* Ba3Sn5 (Cmcm, no. 63): DFT (r2SCAN) cell volume 1138 Å³, number of atoms in the cell 32, volume per atom 35.55 Å³